Yb2Se3 in No. 70; r²SCAN+rVV10; ħω_p (intraband, unscreened) 0.97 eV; lowest principal unscreened plasma frequency 0.72 eV; total solar absorptance of an opaque surface 75 %; T_lum (film thickness 10 nm) 88 %; mean interband ε″ (800–2500 nm) 11
NiAlSi in No. 62; DFT (r2SCAN); ħω_p (intraband, unscreened) 6.51 eV; lowest principal unscreened plasma frequency 5.75 eV; lowest bulk plasmon energy 18.75 eV; total solar absorptance of an opaque surface 36 %; T_lum (film thickness 10 nm) 50 %; spectral width of the indefinite-permittivity range 0.00 eV
ScNi5Zn7 in Imm2; DFT (r2SCAN); ħω_p (intraband, unscreened) 4.47 eV; lowest principal unscreened plasma frequency 3.22 eV; lowest bulk plasmon energy 13.27 eV; plasmonic figure of merit −ε′/ε″ at 633 nm 0.35; total solar absorptance of an opaque surface 34 %; T_lum (film thickness 10 nm) 25 %
Sr2Pd4In3Ga in No. 115; DFT (r2SCAN); ħω_p (intraband, unscreened) 4.72 eV; lowest principal unscreened plasma frequency 3.27 eV; lowest bulk plasmon energy 10.58 eV; plasmonic figure of merit −ε′/ε″ at 633 nm 1.4; total solar absorptance of an opaque surface 29 %; T_lum (film thickness 10 nm) 43 %
La2RhIr3 in R-3m; DFT (r2SCAN); ħω_p (intraband, unscreened) 2.80 eV; lowest principal unscreened plasma frequency 2.74 eV; lowest bulk plasmon energy 12.26 eV; plasmonic figure of merit −ε′/ε″ at 633 nm 0.47; total solar absorptance of an opaque surface 35 %; T_lum (film thickness 10 nm) 20 %
La2C in No. 166; r²SCAN+rVV10; ħω_p (intraband, unscreened) 3.52 eV; lowest principal unscreened plasma frequency 2.53 eV; lowest bulk plasmon energy 11.81 eV; total solar absorptance of an opaque surface 52 %; T_lum (film thickness 10 nm) 26 %; spectral width of the indefinite-permittivity range 0.00 eV
Sr3MgAl in No. 63; DFT (r2SCAN); ħω_p (intraband, unscreened) 2.45 eV; lowest principal unscreened plasma frequency 2.36 eV; lowest bulk plasmon energy 9.26 eV; plasmonic figure of merit −ε′/ε″ at 633 nm 0.72; total solar absorptance of an opaque surface 38 %; T_lum (film thickness 10 nm) 43 %
Pd2PtZn4 in No. 65; DFT (r2SCAN); ħω_p (intraband, unscreened) 5.31 eV; lowest principal unscreened plasma frequency 4.18 eV; lowest bulk plasmon energy 12.04 eV; plasmonic figure of merit −ε′/ε″ at 633 nm 0.93; total solar absorptance of an opaque surface 31 %; T_lum (film thickness 10 nm) 35 %
Mg2Ir5InB2 in P4/mbm; DFT (r2SCAN); ħω_p (intraband, unscreened) 4.63 eV; lowest principal unscreened plasma frequency 3.91 eV; lowest bulk plasmon energy 20.81 eV; total solar absorptance of an opaque surface 46 %; T_lum (film thickness 10 nm) 27 %; spectral width of the indefinite-permittivity range 0.00 eV
LaMnPdSi2 in No. 119; DFT (r2SCAN); ħω_p (intraband, unscreened) 3.81 eV; lowest principal unscreened plasma frequency 3.53 eV; lowest bulk plasmon energy 14.58 eV; total solar absorptance of an opaque surface 51 %; T_lum (film thickness 10 nm) 24 %; spectral width of the indefinite-permittivity range 0.00 eV
Y3Ta2N6 in No. 139; DFT (r2SCAN); ħω_p (intraband, unscreened) 3.18 eV; lowest principal unscreened plasma frequency 0.42 eV; lowest bulk plasmon energy 1.38 eV; width of the transparency window above the plasmon 1.10 eV; total solar absorptance of an opaque surface 67 %; T_lum (film thickness 10 nm) 76 %
CaAsO3 in No. 63; DFT (r2SCAN); ħω_p (intraband, unscreened) 3.93 eV; lowest principal unscreened plasma frequency 0.19 eV; lowest bulk plasmon energy 3.40 eV; interband transition threshold 4.05 eV; width of the transparency window above the plasmon 0.66 eV; plasmonic figure of merit −ε′/ε″ at 633 nm 1.8
Li3Ba2HgSb4 in No. 115; r²SCAN+rVV10; ħω_p (intraband, unscreened) 4.33 eV; lowest principal unscreened plasma frequency 0.24 eV; lowest bulk plasmon energy 11.46 eV; total solar absorptance of an opaque surface 54 %; T_lum (film thickness 10 nm) 42 %; spectral width of the indefinite-permittivity range 1.00 eV
As8Se3 in No. 166; r²SCAN+rVV10; ħω_p (intraband, unscreened) 1.52 eV; lowest principal unscreened plasma frequency 1.34 eV; total solar absorptance of an opaque surface 45 %; T_lum (film thickness 10 nm) 12 %; spectral width of the indefinite-permittivity range 0.00 eV; mean interband ε″ (800–2500 nm) 19
LiTi3S6 in No. 164; r²SCAN+rVV10; ħω_p (intraband, unscreened) 2.37 eV; lowest principal unscreened plasma frequency 0.56 eV; lowest bulk plasmon energy 0.66 eV; width of the transparency window above the plasmon 0.00 eV; total solar absorptance of an opaque surface 65 %; T_lum (film thickness 10 nm) 42 %
Ir2GaAl in P4/mmm; DFT (r2SCAN); ħω_p (intraband, unscreened) 4.61 eV; lowest principal unscreened plasma frequency 4.33 eV; lowest bulk plasmon energy 20.10 eV; total solar absorptance of an opaque surface 49 %; T_lum (film thickness 10 nm) 31 %; spectral width of the indefinite-permittivity range 0.00 eV